DFT results

CaZn₂ (space group Fd-3m, cubic); DFT-r2SCAN; unscreened plasma energy of the conduction electrons 6.08 eV; energy of the lowest-lying plasmon 11.56 eV; localized surface plasmon resonance quality factor −ε1/ε2 at 633 nm 2.1; solar energy absorption of an opaque layer 23 %; visible light transmittance of a 10 nm film 37 %; average interband contribution to Im(ε) in the 800–2500 nm range 34